Formula & Case & Theory & Remark & Result \\
\hline
zircon-type hafnium(IV) silicate & Al$_{\mathrm{Si}}$–N$_{\mathrm{O}}$ & HSE & Al_Si–N_O(+6) has rearranged away from the named sites; Al_Si–N_O(+6) may not be converged; N_O(+5) may not be converged; the host may rearrange around N_O(+5) & E$_{bind}$ (Fermi level at the valence band maximum, energy cost of separating the pair) 4.51 eV \\
monoclinic zirconium oxide & Ge$_{\mathrm{Zr}}$–Y$_{\mathrm{Zr}}$ & HSE & - & E$_{bind}$ (Fermi level in the middle of the gap, energy cost of separating the pair) 0.30 eV; E$_{bind}$ (Fermi level at the conduction band minimum, energy cost of separating the pair) -0.22 eV; E$_{bind}$ (neutral pair from neutral constituents, energy cost of separating the pair) 0.72 eV \\